| compound | space group | method | superconducting critical temperature Tc at μ* = 0.10 without 4f magnetic moments [K] | superconducting critical temperature Tc at μ* = 0.16 without 4f magnetic moments [K] |
|---|---|---|---|---|
| DyZn2 | No. 74 | DFT (r2SCAN) | 1.3 | 0.37 |
| Nd2Ni7P4 | Pmn21 | DFT (PBEsol) | 0.16 | 0.00 |
| Tb2Au2In | No. 127 | DFT (r2SCAN) | 1.5 | 0.62 |